DFT results

PdSn3 with Ag on 4 of 8 Pd sites was studied in r2SCAN, where its volume change on forming from the elements equals -2.60 %, its heat of formation equals -0.121 eV/atom and its energy above competing phases equals 0.038 eV/atom.
Ca3Ni2O7 [Cmc21] was studied in r2SCAN+U, where its energy above hull equals 76 meV/atom, its states at Fermi level equals 0.14 per eV per atom, its unenhanced Sommerfeld coefficient equals 3.8 mJ/(mol K²) and its density equals 4.42 g/cm³.
The (110) surface of Fe4IrAl5 [P4/mmm] (4.1 Å film) was studied in PBEsol+DMFT, where its electronic heat capacity coefficient γ equals 191.1 mJ/(mol K²).
Within r2SCAN, Mg3YZn [P21/m] is found to have an energy above hull of 52 meV/atom, a cohesive energy of 2.29 eV/atom, a states at Fermi level of 0.55 per eV per atom, an unenhanced Sommerfeld coefficient of 6.50 mJ/(mol K²) and a density of 3.28 g/cm³.
B4Co3Fe [Cmc21] was studied in PBEsol+DMFT, where its electronic heat capacity coefficient γ equals 24.696 mJ/(mol K²).
Within r2SCAN, quasi-harmonic to first order, at constant pressure, with the electrons' part, if any, B2Co9Ge4 [I-42m] is found to have a heat capacity at constant pressure at 300 K by r2SCAN of 342 J/(mol K).
B3C2Sc2 [Cmmm] was studied in r2SCAN, where its energy above hull equals 44 meV/atom, its cohesive energy equals 6.64 eV/atom, its states at Fermi level equals 0.28 per eV per atom, its unenhanced Sommerfeld coefficient equals 4.55 mJ/(mol K²) and its density equals 3.35 g/cm³.
Within r2SCAN, NiScZr [Pnma] is found to have an energy above hull of 0.0 meV/atom, a cohesive energy of 5.15 eV/atom, a states at Fermi level of 0.71 per eV per atom, an unenhanced Sommerfeld coefficient of 5.01 mJ/(mol K²) and a density of 5.73 g/cm³.